Al2SbAs in P-4m2, Va(Al), growth conditions most conducive to defect formation
functional: r2SCAN+rVV10 with HSE06 band edges
remark: further charges may be stable
formation energy with Fermi level in mid gap: 2.28 eV

film of hexagonal ZrNi3 (10-10) on monoclinic MgGeO3 (110)
functional: r2SCAN+rVV10 with HSE06 band edges
remark: this method failed a lab check: a barrier's change between two metals on one substrate
electron barrier: 0.421 eV
hole barrier: 4.16 eV

Ca2Pt6Ge in C2/m
functional: r2SCAN
states at the Fermi level: 0.33 per eV per atom

FePbGe in Pbcm
functional: PBEsol
volume: 17.5 Å³/atom

Ca3MgTe4 in Pm-3m
functional: r2SCAN
bulk modulus: 42 GPa

LaCr2Si2C in P4/mmm, under uniaxial strain of +1% in the [001] direction
functional: PBEsol
lowest optical phonon at the zone centre (negative if imaginary): 164.1 cm⁻¹

Pt2AgAu in C2/m
functional: r2SCAN
plasma frequency: 6.99 eV
rms Fermi velocity: 8.34 ×10⁵ m/s
resistivity times mean free path: 8.94 ×10⁻¹⁶ Ω m²
lowest plasma frequency: 6.14 eV
highest plasma frequency: 7.68 eV
resistivity times mean free path along best axis: 7.40 ×10⁻¹⁶ Ω m²

P-6m2 WN(10-10) on Fm-3m TiN(100)
functional: r2SCAN+rVV10
work of separation: 1.39 J/m²
shortest distance across: 2.08 Å
contact potential: 2.21 eV